Task: estimate the r2SCAN+rVV10 result for RbSc5Te8 (C2/m).
Answer: rms displacement at 298 K (Te, a) 0.103 Å, rms displacement at 298 K (Te, b) 0.099 Å and rms displacement at 298 K (Te, c) 0.104 Å

Q: What does r²SCAN give for AgAsTeO6 (P-31c)?
A: The rms displacement at 298 K (O, c) is 0.104 Å and the rms displacement at 298 K (O, perpendicular to c) is 0.087 Å.

Task: estimate the r2SCAN+rVV10 result for Ag2MnSiSe4 (Pmn21).
Answer: rms displacement at 298 K (Si, a) 0.116 Å, rms displacement at 298 K (Si, b) 0.122 Å, rms displacement at 298 K (Si, c) 0.117 Å, rms displacement at 298 K (Se, a) 0.150 Å, rms displacement at 298 K (Se, b) 0.141 Å and rms displacement at 298 K (Se, c) 0.138 Å

Q: What does r²SCAN give for BaSm2O4 (Pnma)?
A: The rms displacement at 298 K (O, a) is 0.092 Å, the rms displacement at 298 K (O, b) is 0.079 Å and the rms displacement at 298 K (O, c) is 0.089 Å.